First-principles data

According to r²SCAN+rVV10, CrPSeS3 (C2/m) (at 600 K) has a lattice thermal conductivity of 4.2 W/(m K), an isotopically pure lattice thermal conductivity of 4.2 W/(m K), a lattice thermal conductivity in 100 nm grains of 2.8 W/(m K), a lattice thermal diffusivity of 2.2 mm²/s, an isochoric heat capacity of 1.90 MJ/(m³ K) and a heat capacity weighted anharmonic linewidth percent of frequency of 1.5.